Simulation summary

Interstitial F (F_{i}) in barium hexafluoroantimonate in P-1 was studied in r2SCAN+rVV10 with HSE06 band edges, where its 0–0 transition energy for electron capture starting from charge state 0 equals 4.38 eV.

Within r2SCAN+rVV10 with HSE06 band edges, the H interstitial (H_{i}) in ordered W0.5Mo0.5S2 in P-6m2 (remark: further charges may be stable) is found to have an E_ZPL (hole capture, initial charge 0) of 0.90 eV, a relaxation energy E_rel (hole capture, initial charge 0) of 0.57 eV, an average phonon energy for hole capture in charge state 0 of 38 meV, a HR factor S, lower limit (h⁺ capture, charge state 0) of 14.8 and a classical energy barrier for hole capture by multiphonon emission at charge 0 of 0.05 eV.

Within r2SCAN+rVV10 with HSE06 band edges, Se-site N (NSe) in silicon(IV) selenide in I-42d (remark: further charges may be stable) is found to have a 0–0 transition energy for electron capture starting from charge state 0 of 2.71 eV, a relaxation energy for electron capture in charge state 0 of 0.36 eV, an avg. phonon energy (e⁻ capture at q = 0) of 37 meV, a S (Huang–Rhys, lower bound) for e⁻ capture at q = 0 of 9.7, a classical electron capture barrier for charge state 0 of 3.82 eV and a photoluminescence peak energy for radiative recombination of a conduction-band electron with the defect in charge state 0 of 2.35 eV.

Within r2SCAN with HSE06 band edges, interstitial Be (Be_{i}) in BeMgO2 in Pna21 (remark: further charges may be stable) is found to have an E_ZPL (hole capture, initial charge +1) of 5.41 eV, a relaxation energy E_rel (hole capture, initial charge +1) of 2.26 eV, an average phonon energy for hole capture in charge state +1 of 79 meV, a HR factor S, lower limit (h⁺ capture, charge state +1) of 28.6, a classical energy barrier for hole capture by multiphonon emission at charge +1 of 1.10 eV and a PL peak position for radiative hole capture by the +1 charge state of 3.16 eV.

Within r2SCAN with HSE06 band edges, Hg-site Li (LiHg) in Hg2P2O7·2H2O in P-1 (Wyckoff position 2i (0.19, 0.23, 0.02)) (remark: further charges may be stable) is found to have a 0–0 transition energy for electron capture starting from charge state 0 of 2.40 eV, a relaxation energy for electron capture in charge state 0 of 1.33 eV, an avg. phonon energy (e⁻ capture at q = 0) of 74 meV, a classical electron capture barrier for charge state 0 of 0.21 eV, a photoluminescence peak energy for radiative recombination of a conduction-band electron with the defect in charge state 0 of 1.07 eV and a spectral width of the emission at T = 300 K (e⁻ capture, initial q = 0) of 0.78 eV.

Within r2SCAN+rVV10 with HSE06 band edges, Sb on the S site (SbS) in diantimony trisulfide in C2/m (Wyckoff position 4i (0.13, 0, 1.07)) (remark: further charges may be stable) is found to have a 0–0 transition energy for electron capture starting from charge state 0 of 0.89 eV, a relaxation energy for electron capture in charge state 0 of 0.43 eV, an avg. phonon energy (e⁻ capture at q = 0) of 24 meV, a S (Huang–Rhys, lower bound) for e⁻ capture at q = 0 of 18.0, a classical electron capture barrier for charge state 0 of 0.12 eV and a photoluminescence peak energy for radiative recombination of a conduction-band electron with the defect in charge state 0 of 0.45 eV.

The H interstitial (H_{i}) in wurtzite boron nitride was studied in r2SCAN with HSE06 band edges (remark: further charges may be stable), where its E_ZPL (hole capture, initial charge -1) equals 3.70 eV, its relaxation energy E_rel (hole capture, initial charge -1) equals 1.75 eV, its average phonon energy for hole capture in charge state -1 equals 102 meV, its HR factor S, lower limit (h⁺ capture, charge state -1) equals 17.2, its classical energy barrier for hole capture by multiphonon emission at charge -1 equals 0.54 eV and its PL peak position for radiative hole capture by the -1 charge state equals 1.95 eV.

Mo-site Nb (NbMo) in Mo4ThRb4O16 in C2/c (frac. coords [0.05, 0.25, 0.47], Wyckoff symbol 8f) was studied in r2SCAN with HSE06 band edges (remark: further charges may be stable), where its 0–0 transition energy for electron capture starting from charge state 0 equals 3.77 eV, its relaxation energy for electron capture in charge state 0 equals 1.69 eV, its avg. phonon energy (e⁻ capture at q = 0) equals 59 meV, its classical electron capture barrier for charge state 0 equals 0.65 eV, its photoluminescence peak energy for radiative recombination of a conduction-band electron with the defect in charge state 0 equals 2.09 eV and its spectral width of the emission at T = 300 K (e⁻ capture, initial q = 0) equals 0.82 eV.

Interstitial O (O_{i}) in ordered Sn0.75Ge0.25O2 in Immm was studied in r2SCAN with HSE06 band edges, where its 0–0 transition energy for electron capture starting from charge state +1 equals 2.07 eV, its relaxation energy for electron capture in charge state +1 equals 1.02 eV, its avg. phonon energy (e⁻ capture at q = +1) equals 80 meV, its S (Huang–Rhys, lower bound) for e⁻ capture at q = +1 equals 12.8, its classical electron capture barrier for charge state +1 equals 0.27 eV and its photoluminescence peak energy for radiative recombination of a conduction-band electron with the defect in charge state +1 equals 1.05 eV.

A vacancy on the S sublattice (VS) in Bi2La4S9 in Pnma (4c site (0.5, 0.25, 0.61)) was studied in r2SCAN+rVV10 with HSE06 band edges (remark: further charges may be stable), where its E_ZPL (hole capture, initial charge 0) equals 1.00 eV, its relaxation energy E_rel (hole capture, initial charge 0) equals 0.49 eV, its average phonon energy for hole capture in charge state 0 equals 20 meV, its HR factor S, lower limit (h⁺ capture, charge state 0) equals 24.3, its classical energy barrier for hole capture by multiphonon emission at charge 0 equals 0.13 eV and its PL peak position for radiative hole capture by the 0 charge state equals 0.51 eV.

O-site F (FO) in LiNbO3-type magnesium titanium trioxide in R3c was studied in r2SCAN with HSE06 band edges (remark: further charges may be stable), where its E_ZPL (hole capture, initial charge 0) equals 4.12 eV, its relaxation energy E_rel (hole capture, initial charge 0) equals 0.92 eV, its average phonon energy for hole capture in charge state 0 equals 81 meV, its HR factor S, lower limit (h⁺ capture, charge state 0) equals 11.3, its classical energy barrier for hole capture by multiphonon emission at charge 0 equals 2.78 eV and its PL peak position for radiative hole capture by the 0 charge state equals 3.20 eV.

F on O's site in ZrSi2O6 in C2/c (site 8f at 0.14 0.26 0.21) was studied in r2SCAN with HSE06 band edges (remark: further charges may be stable), where its E_ZPL (hole capture, initial charge 0) equals 4.62 eV, its relaxation energy E_rel (hole capture, initial charge 0) equals 1.08 eV, its average phonon energy for hole capture in charge state 0 equals 86 meV, its HR factor S, lower limit (h⁺ capture, charge state 0) equals 12.5, its classical energy barrier for hole capture by multiphonon emission at charge 0 equals 2.92 eV and its PL peak position for radiative hole capture by the 0 charge state equals 3.55 eV.

Within r2SCAN with HSE06 band edges, F on O's site in Sr2DyNbO6 in P21/c (site 4e at 0.18 0.02 0.27) (remark: further charges may be stable) is found to have an E_ZPL (hole capture, initial charge 0) of 4.22 eV, a relaxation energy E_rel (hole capture, initial charge 0) of 1.03 eV, an average phonon energy for hole capture in charge state 0 of 77 meV, a HR factor S, lower limit (h⁺ capture, charge state 0) of 13.4, a classical energy barrier for hole capture by multiphonon emission at charge 0 of 2.47 eV and a PL peak position for radiative hole capture by the 0 charge state of 3.19 eV.

N on O's site in LiInMo3O8 in P3m1 (site 3d at 0.5 0.5 0.32) was studied in r2SCAN with HSE06 band edges, where its 0–0 transition energy for electron capture starting from charge state 0 equals 1.54 eV, its relaxation energy for electron capture in charge state 0 equals 0.52 eV, its avg. phonon energy (e⁻ capture at q = 0) equals 66 meV, its S (Huang–Rhys, lower bound) for e⁻ capture at q = 0 equals 7.9, its classical electron capture barrier for charge state 0 equals 0.50 eV and its photoluminescence peak energy for radiative recombination of a conduction-band electron with the defect in charge state 0 equals 1.02 eV.

Within r2SCAN with HSE06 band edges, Hf on Y's site in YOF in P21/c is found to have an E_ZPL (hole capture, initial charge 0) of 5.71 eV, a relaxation energy E_rel (hole capture, initial charge 0) of 1.50 eV, an average phonon energy for hole capture in charge state 0 of 57 meV, a HR factor S, lower limit (h⁺ capture, charge state 0) of 26.3 and a PL peak position for radiative hole capture by the 0 charge state of 4.21 eV.

Hf-site Nb (NbHf) in ordered Hf0.5Ti0.5O2 in P2/c was studied in r2SCAN with HSE06 band edges (remark: further charges may be stable), where its E_ZPL (hole capture, initial charge 0) equals 3.38 eV, its relaxation energy E_rel (hole capture, initial charge 0) equals 0.76 eV, its average phonon energy for hole capture in charge state 0 equals 77 meV, its HR factor S, lower limit (h⁺ capture, charge state 0) equals 9.9, its classical energy barrier for hole capture by multiphonon emission at charge 0 equals 2.27 eV and its PL peak position for radiative hole capture by the 0 charge state equals 2.62 eV.

A vacancy on the Sb sublattice (VSb) in Pt4ZrHf2Sb4 in I-42m (Wyckoff 4e, x = 0, y = 0, z = 0.27) was studied in r2SCAN with HSE06 band edges, where its 0–0 transition energy for electron capture starting from charge state 0 equals 0.87 eV, its relaxation energy for electron capture in charge state 0 equals 0.10 eV, its avg. phonon energy (e⁻ capture at q = 0) equals 18 meV, its S (Huang–Rhys, lower bound) for e⁻ capture at q = 0 equals 5.6, its classical electron capture barrier for charge state 0 equals 1.48 eV and its photoluminescence peak energy for radiative recombination of a conduction-band electron with the defect in charge state 0 equals 0.77 eV.

Al-site Mg (MgAl) in AlAgGe2O6 in C2/c was studied in r2SCAN with HSE06 band edges (remark: further charges may be stable), where its 0–0 transition energy for electron capture starting from charge state 0 equals 1.73 eV, its relaxation energy for electron capture in charge state 0 equals 0.87 eV, its avg. phonon energy (e⁻ capture at q = 0) equals 63 meV, its S (Huang–Rhys, lower bound) for e⁻ capture at q = 0 equals 13.8, its classical electron capture barrier for charge state 0 equals 0.21 eV and its photoluminescence peak energy for radiative recombination of a conduction-band electron with the defect in charge state 0 equals 0.86 eV.

Within r2SCAN with HSE06 band edges, Sr vacancy in Sr2O(CN2) in R-3m is found to have a 0–0 transition energy for electron capture starting from charge state -1 of 3.23 eV, a relaxation energy for electron capture in charge state -1 of 0.81 eV, an avg. phonon energy (e⁻ capture at q = -1) of 57 meV, a S (Huang–Rhys, lower bound) for e⁻ capture at q = -1 of 14.1, a classical electron capture barrier for charge state -1 of 1.82 eV and a photoluminescence peak energy for radiative recombination of a conduction-band electron with the defect in charge state -1 of 2.42 eV.

N-site P (PN) in beta-trisilicon tetranitride (Wyckoff position 6h (0.33, 0.3, 0.25)) was studied in DD-RSH-CAM, where its 0–0 transition energy for electron capture starting from charge state +1 equals 5.37 eV, its relaxation energy for electron capture in charge state +1 equals 1.19 eV, its avg. phonon energy (e⁻ capture at q = +1) equals 65 meV, its S (Huang–Rhys, lower bound) for e⁻ capture at q = +1 equals 18.3, its classical electron capture barrier for charge state +1 equals 3.70 eV and its photoluminescence peak energy for radiative recombination of a conduction-band electron with the defect in charge state +1 equals 4.19 eV.

Interstitial O (O_{i}) in tetragonal scheelite bismuth vanadium tetraoxide was studied in r2SCAN with HSE06 band edges, where its E_ZPL (hole capture, initial charge -1) equals 1.99 eV and its relaxation energy E_rel (hole capture, initial charge -1) equals 1.94 eV.

The Fe interstitial (Fe_{i}) in tungstia in P21/c was studied in r2SCAN with HSE06 band edges (remark: further charges may be stable), where its 0–0 transition energy for electron capture starting from charge state +4 equals 2.20 eV.

As-site Mo (MoAs) in AgSnO5As in C2/c was studied in r2SCAN with HSE06 band edges (remark: further charges may be stable), where its E_ZPL (hole capture, initial charge 0) equals 2.00 eV, its relaxation energy E_rel (hole capture, initial charge 0) equals 0.69 eV, its average phonon energy for hole capture in charge state 0 equals 82 meV, its HR factor S, lower limit (h⁺ capture, charge state 0) equals 8.4, its classical energy barrier for hole capture by multiphonon emission at charge 0 equals 0.63 eV and its PL peak position for radiative hole capture by the 0 charge state equals 1.32 eV.

Within r2SCAN with HSE06 band edges, interstitial N (N_{i}) in trizirconium tetranitride in Pnma (remark: further charges may be stable) is found to have a 0–0 transition energy for electron capture starting from charge state 0 of 1.20 eV, a relaxation energy for electron capture in charge state 0 of 0.52 eV, an avg. phonon energy (e⁻ capture at q = 0) of 68 meV, a S (Huang–Rhys, lower bound) for e⁻ capture at q = 0 of 7.6, a classical electron capture barrier for charge state 0 of 0.22 eV and a photoluminescence peak energy for radiative recombination of a conduction-band electron with the defect in charge state 0 of 0.68 eV.